Calculations on monoclinic Ni₃Ta with r²SCAN+D4 yield a cell volume V (Z = 4) of 190.7 Å³ and a volume per atom of 11.92 Å³.
With OFR2, we obtain for Ag3AsSe4 (P-43m) a volume of the conventional unit cell (Z = 1) of 203.8 Å³.